| compound | space group | functional | depth of the self-trapped electron's level [eV] | electron self-trapping energy [eV] |
|---|---|---|---|---|
| trigonal Nb4O15Sr5 | P-3c1 | r²SCAN | 0.98 | 0.28 |